DFT results

r2SCAN predicts that monazite-type LaAsO4 has a magnetic moment per formula unit of 0.00 μB.

HSE06 predicts that Rb2CuSbSe4 in I-4 has a magnetic moment per formula unit of 0.00 μB.

r2SCAN predicts that Ca2Rh3O8 in C2/m has a magnetic moment per formula unit of 0.00 μB.

r2SCAN gives Sc2Ni2Cd3 in Cmmm a magnetic moment per formula unit of 0.00 μB.

PBEsol+SOC gives MnZnCo2Se4 in P-42m (remark: doubtful: the cells may be in different spin or electronic states, so their differences needn't come from the stated change; another spin order may be lower) a magnetic moment per formula unit of 6.97 μB.

LDA+U predicts that Ba2VCrO6 in P4/mmm (remark: another spin order may be lower) has a magnetic moment per formula unit of 3.0 μB.

r2SCAN+rVV10 gives Ag2AlBS4 in I-4 a magnetic moment per formula unit of 0.00 μB.

r2SCAN predicts that La2InTe in Cmcm has a magnetic moment per formula unit of 0.00 μB.